Computed values

r2SCAN+rVV10 and HSE06 gives C10H10Br4MnN2 (C2/c) a position of the strongest infrared absorption band of 3248 cm^-1, an intensity of the strongest infrared line of 3684 km/mol, a total infrared absorption intensity of 7641 km/mol and a highest polar longitudinal optical phonon frequency of 3270 cm^-1.
r²SCAN gives Pt2Ba3O9 (R-3c) (at 300 kelvin) a frequency ω at which the normalized cumulative κ_L of 100 nm grains reaches 50% of 55 cm^-1 and a frequency ω at which the normalized cumulative κ_L of 100 nm grains reaches 90% of 117 cm^-1.
r²SCAN gives Cr3Se2S2 (C2/m) a bulk elastic modulus of 74 GPa.
r²SCAN gives Ca2NiGa3 (Cm) a D(E_F) of 0.37 per eV per atom.
SevenNet-0 (machine-learned potential) gives Nb3Si5C8 (P3m1) a cell volume per atom of 12 Å³ per atom.
r²SCAN predicts that the TiSi2O6(110) surface (C2/c) has a surface energy per unit area of 0.7 J/m2.
r2SCAN+rVV10 gives IrSb2O5 (Pbcn) (remark: the magnetic order is undecided) a maximum on-site magnetic moment of 0.29 μB, a μ_0M of 0.07 T, an absolute value of the spin polarization at E_F of 64 % and a min(E_non-FM) − E_FM of 0.0 meV per magnetic atom.
r2SCANh predicts that CaSn(BO3)2 (R-3) has a formation energy from the elements of -2.6 eV per atom.
r²SCAN predicts that Au12Pd5La2 (R-3m) has a number of electrons in occupied 5d states per Au atom of 9.7 and a band center ε_5d − E_F of occupied Au states of -4.45 eV.
r2SCAN+SOC predicts that Sc2O2Te (I4/mmm) (remark: The undoped crystal's own electrons and holes change the coefficient by 10 μV/K or more up to 10¹⁹ per cm³ at 600 K and up to 10²⁰ at 900 K, and the second set's often at heavier doping and lower temperature too. Those values hang on the gap, and on giving electrons and holes the same relaxation time. r2SCAN usually makes a gap too narrow. HSE06 gives these bands a gap of 0.55 eV) has an undoped electrical conductivity over relaxation time along the a axis at 300 K of 0.016 ×10¹⁸ per Ω m s, an undoped electrical conductivity over relaxation time along the a axis at 600 K of 1.2 ×10¹⁸ per Ω m s, an undoped electrical conductivity over relaxation time along the a axis at 900 K of 5.6 ×10¹⁸ per Ω m s, an intrinsic c-axis conductivity normalised by the relaxation time τ at 300 K of 0.00062 ×10¹⁸ per Ω m s, an intrinsic c-axis conductivity normalised by the relaxation time τ at 600 K of 0.037 ×10¹⁸ per Ω m s and an intrinsic c-axis conductivity normalised by the relaxation time τ at 900 K of 0.16 ×10¹⁸ per Ω m s.
r²SCAN gives ZnMnTe2 (P-4m2) a Néel transition temperature of 148 K, a T_MFA of 245 K, a Curie–Weiss temperature of -285 K, a magnon bandwidth of 26 meV, a maximum magnon propagation speed of 13 km/s and a smallest spin wave velocity of 5.7 km/s.
r²SCAN predicts that Sn3Au8Sr3 (Pnnm) has a resistivity–mean free path product along the worst axis of 57.5 ×10⁻¹⁶ Ω m².